Computed values

Formula & Space group & Functional & Hole mass (along a) [m_e] & Hole mass (along c) [m_e] & Hole mass (along b) [m_e] \\
\hline
Cs2NaAlSb2 & Ibam & r2SCAN+rVV10 & 1.1 & 1.3 & 6.9 \\